Within HSE, BaKNbO₄ [C2/m] is found to have a calculated E_g of 5.68 eV. Within r2SCAN+U+rVV10, Ba₂H₆MnO₁₆P₄ [P2₁/c] is found to have a calculated E_g of 4.74 eV.